Calculated properties

## LiYTe2 in R-3m
DFT (PBEsol) results
lowest optical-branch frequency at the BZ center (negative for an imaginary mode): 93.36 1/cm

## ZnAl2O4 spinel in Fd-3m, -1% biaxial strain in the (001) plane
DFT (PBEsol) results
lowest optical-branch frequency at the BZ center (negative for an imaginary mode): 189.7 1/cm
directionally averaged lattice thermal conductivity κ_L at room temperature: 30.41 W m-1 K-1
κ_L perpendicular to c at room temperature: 30.36 W m-1 K-1
κ_L,c(300 K): 30.52 W m-1 K-1
lattice thermal conductivity (κ_xx + κ_yy + κ_zz)/3 at room temperature with one isotope per element: 31.30 W m-1 K-1
experiment: unstrained ZnAl2O4 (Fd-3m): thermal conductivity 27.3 W/(m K) (ceramic, 97.0% dense, xenon flash)

## Li3Ga in Fm-3m, under biaxial strain of -2.4% in the (110) plane
PET-OMat-S (machine-learned potential) results
lowest optical-branch frequency at the BZ center (negative for an imaginary mode): 203.4 1/cm

## mercury(II) cyanamide (HgCN2) in P21/c, [001] axis strained uniaxially by +1.2%
rVV10 results
lowest optical-branch frequency at the BZ center (negative for an imaginary mode): 32.24 1/cm

## PdAu2Zn2 in R-3m, pressurized to 3 GPa
SevenNet-0 (machine-learned potential) results
lowest optical-branch frequency at the BZ center (negative for an imaginary mode): 64.81 1/cm

## TaPtTl in F-43m
PET-OMat-S (machine-learned potential) results
lowest optical-branch frequency at the BZ center (negative for an imaginary mode): 127.7 1/cm

## KNaS in P63/mmc
DFT-LDA results
remark: doubtful: it relaxed to a cell whose proportions differ from the given one's by over 8%
lowest optical-branch frequency at the BZ center (negative for an imaginary mode): -50.26 1/cm

## ScMnPt2 in I4/mmm
SevenNet-l3i5 (machine-learned potential) results
lowest optical-branch frequency at the BZ center (negative for an imaginary mode): 86.86 1/cm

## LuNi2Si2 in I4/mmm
PET-OMat-S (machine-learned potential) results
lowest optical-branch frequency at the BZ center (negative for an imaginary mode): 134.3 1/cm

## PdCu2Cd2 in R-3m
DFT (PBEsol) results
lowest optical-branch frequency at the BZ center (negative for an imaginary mode): 90.52 1/cm

## HfTaSi2C4 in P3m1
DFT (PBEsol) results
lowest optical-branch frequency at the BZ center (negative for an imaginary mode): 51.02 1/cm

## LaSc2Ga3 in P4/mmm, under biaxial strain of -1.6% in the (001) plane
PET-OMAD-S (machine-learned potential) results
lowest optical-branch frequency at the BZ center (negative for an imaginary mode): 80.39 1/cm

## NaAgYInI6 in R3, under biaxial strain of -1% in the (0001) plane
PET-MAD-S 1.6 (machine-learned potential) results
lowest optical-branch frequency at the BZ center (negative for an imaginary mode): 29.65 1/cm

## magnesium bromide (MgBr2) in P63mc
r2SCAN+D3(BJ) results
lowest optical-branch frequency at the BZ center (negative for an imaginary mode): 22.01 1/cm
directionally averaged lattice thermal conductivity κ_L at room temperature: 4.354 W m-1 K-1
κ_L perpendicular to c at room temperature: 6.193 W m-1 K-1
κ_L,c(300 K): 0.675 W m-1 K-1
lattice thermal conductivity (κ_xx + κ_yy + κ_zz)/3 at room temperature with one isotope per element: 4.396 W m-1 K-1

## BaPdPt2O6 in Cmmm
r2SCAN meta-GGA results
lowest optical-branch frequency at the BZ center (negative for an imaginary mode): 70.76 1/cm

## TaV2N3 in P4/mmm
DFT (PBEsol) results
lowest optical-branch frequency at the BZ center (negative for an imaginary mode): 21.91 1/cm

## CuCd2Zn3O6 in R3
DFT (PBEsol) results
lowest optical-branch frequency at the BZ center (negative for an imaginary mode): 62.31 1/cm

## FePdPt2 in P4/mmm, +0.75% uniaxial strain along [110]
DFT (PBEsol) results
lowest optical-branch frequency at the BZ center (negative for an imaginary mode): 105.8 1/cm

## wurtzite cadmium telluride
sX-LDA results
lowest optical-branch frequency at the BZ center (negative for an imaginary mode): 29.65 1/cm

## LiTaO2 in P63/mmc
DFT-LDA results
lowest optical-branch frequency at the BZ center (negative for an imaginary mode): 55.43 1/cm
relative permittivity ε_r (electronic contribution, averaged over directions): 7.725
mean long-wavelength refractive index: 2.780
birefringence (n_e − n_o): -1.153

## ZrTiTa2Hf4Ge4 in Pmm2
MACE-MPA-0 (machine-learned potential) results
lowest optical-branch frequency at the BZ center (negative for an imaginary mode): 69.62 1/cm

## MgZn3Se3Te in P3m1
r2SCAN meta-GGA results
lowest optical-branch frequency at the BZ center (negative for an imaginary mode): 40.10 1/cm

## Rh2Ga2Ge in P-3m1, on the lattice of Co2Ga2Ge
HSE06 hybrid DFT results
lowest optical-branch frequency at the BZ center (negative for an imaginary mode): 159.0 1/cm

## wurtzite cadmium selenide, under biaxial strain of -2% in the (10-10) plane
HSEsol results
lowest optical-branch frequency at the BZ center (negative for an imaginary mode): 32.67 1/cm